Formula  Space group  System  Functional  Calculated band-gap energy [eV]
orthorhombic C<sub>13</sub>H<sub>8</sub>Br<sub>2</sub>O  Ccc2, No. 37  -  hybrid DFT (HSE06)  3.8
tetragonal Y<sub>3</sub>Ru<sub>2</sub>Ag  P4/mmm, No. 123  -  DFT (r2SCAN)  0.0
monoclinic Ag<sub>3</sub>P<sub>11</sub>  Cm, No. 8  -  hybrid DFT (HSE06)  1.4
orthorhombic GdCrB<sub>4</sub>  Pbam, No. 55  -  hybrid DFT (HSE06)  0.0
orthorhombic HfTi<sub>2</sub>Fe<sub>6</sub>Sn<sub>3</sub>  Immm, No. 71  -  hybrid DFT (HSE06)  1.6
monoclinic CsV<sub>3</sub>[BP<sub>2</sub>O<sub>8</sub>(OH)<sub>2</sub>]<sub>2</sub>·2H<sub>2</sub>O  C2/m, No. 12  -  hybrid DFT (HSE06)  3.0
cubic CoPd<sub>3</sub>  Pm-3m, No. 221  -  HSEsol  0.0
orthorhombic NH<sub>4</sub>(HBr)Br  Imm2, No. 44  -  hybrid DFT (HSE06)  5.7
Cd2HgSeTe2  Cmc21  (010) surface, 3.9 Å film  hybrid DFT (HSE06)  2.2
cubic ZrAuIn  F-43m, No. 216  -  DFT (r2SCAN)  0.6
monoclinic Li<sub>4</sub>Mn<sub>3</sub>Ti<sub>5</sub>O<sub>16</sub>  P2<sub>1</sub>, No. 4  -  r²SCAN+U  2.0
LaNpCl6  P-6  -  r²SCAN+rVV10  1.5
monoclinic C<sub>8</sub>H<sub>5</sub>NiS<sub>5</sub>  P2<sub>1</sub>, No. 4  P = 6 GPa  PBEsol+DMFT  0.0
hexagonal ScTiPbN  P6<sub>3</sub>mc, No. 186  -  DFT (LDA)  0.0
Ca2ScO3F  P4/nmm  on the lattice of Sr2ScO3F  DFT (PBEsol)  3.0
PbMgSnTe3  P3m1  -  hybrid DFT (HSE06)  0.4